Ag₂NpI₈ [C2/m] / r2SCAN+rVV10 / mean atoms-in-molecules (AIM) basin volume for Ag 22.1 Å^3 / mean atoms-in-molecules (AIM) basin volume for Np 21.0 Å^3 / mean atoms-in-molecules (AIM) basin volume for I 46.7 Å^3
AuGaSn3 [C2/c] / r²SCAN / mean atoms-in-molecules (AIM) basin volume for Au 25.1 Å^3 / mean atoms-in-molecules (AIM) basin volume for Ga 19.9 Å^3 / mean atoms-in-molecules (AIM) basin volume for Sn 25.1 Å^3